Simulation summary

Task: estimate the r2SCAN result for CrS (space group P63/mmc) (remark: not the ground state).
Answer: average DOS within approximately ±0.2 eV of the Fermi level 0.421 states/eV per atom, spin polarisation near the Fermi level 75.67 %, arithmetic mean of the Voigt and Reuss shear moduli 24.28 GPa, polycrystalline Young's modulus (Hill) 66.18 GPa, C11 116.0 GPa and C12 79.02 GPa